Hf2CBi (space group No. 194), (0001) surface plane / DFT (r2SCAN) (remark: on the Hf side of (0001), next to Hf) / DFT-r2SCAN reaction barrier for NH3 dissociation from the adsorbed molecular precursor 0.43 eV / r2SCAN dissociative adsorption energy of NH3 (adjacent fragments) -3.47 eV / energy of the NH3 dissociation transition state with the r2SCAN functional -0.663 eV